First-principles data

formula, space group, theory, result
Mg4N4Zr, P-1, DFT (r2SCAN), "rms displacement at 298 K (Mg, a) 0.081 Å; rms displacement at 298 K (Mg, b) 0.082 Å; rms displacement at 298 K (Mg, c) 0.075 Å; rms displacement at 298 K (Zr, a) 0.060 Å; rms displacement at 298 K (Zr, b) 0.060 Å; rms displacement at 298 K (Zr, c) 0.060 Å"
Gd2GePo, R-3m, r2SCAN+rVV10, states at Fermi level with spin-orbit coupling 0.13 per eV per atom